Simulation summary

r2SCAN meta-GGA gives Pd4Pt4Sn [I4/mmm] an average Pd Bader charge of -0.04 e, an average Pt Bader charge of -0.23 e and an average Sn Bader charge of 1.10 e.
r2SCAN meta-GGA predicts that Ta4W3 [Cm] has an average Ta Bader charge of 0.42 e and an average W Bader charge of -0.56 e.
r2SCAN meta-GGA gives Mg3Pd2Ga3 [Cmcm] an average Mg Bader charge of 1.57 e, an average Pd Bader charge of -1.55 e and an average Ga Bader charge of -0.54 e.
r2SCAN meta-GGA gives YSc2HfAs4 [P2/m] an average Y Bader charge of 1.76 e, an average Sc Bader charge of 1.66 e, an average Hf Bader charge of 1.83 e and an average As Bader charge of -1.73 e.
r²SCAN+rVV10 gives Rb2ThCl8 [C2/m] an average Rb Bader charge of 0.89 e, an average Th Bader charge of 2.63 e and an average Cl Bader charge of -0.55 e.
r2SCAN meta-GGA predicts that SrFe2Sn2 [Pmmn] has an average Sr Bader charge of 1.38 e, an average Fe Bader charge of 0.04 e and an average Sn Bader charge of -0.73 e.
r2SCAN meta-GGA gives Mg3MoPd12 [P4/mmm] an average Mg Bader charge of 1.61 e, an average Mo Bader charge of 1.09 e and an average Pd Bader charge of -0.49 e.
r2SCAN meta-GGA gives Ni5PtAl6 [Cmmm] an average Ni Bader charge of -1.69 e, an average Pt Bader charge of -3.03 e and an average Al Bader charge of 1.91 e.
r2SCAN meta-GGA gives Pt3CuAs8 [R-3] an average Pt Bader charge of -0.36 e, an average Cu Bader charge of 0.22 e and an average As Bader charge of 0.11 e.
r2SCAN meta-GGA gives La2MgAu3Zn4 [P-4m2] an average La Bader charge of 1.59 e, an average Mg Bader charge of 1.47 e, an average Au Bader charge of -1.34 e and an average Zn Bader charge of -0.15 e.
r2SCAN meta-GGA gives W3Rh2Ir3 [Immm] an average W Bader charge of 1.00 e, an average Rh Bader charge of -0.33 e and an average Ir Bader charge of -0.78 e.
r2SCAN meta-GGA predicts that Ca2NiIn8 [P4/mmm] has an average Ca Bader charge of 1.28 e, an average Ni Bader charge of -0.53 e and an average In Bader charge of -0.25 e.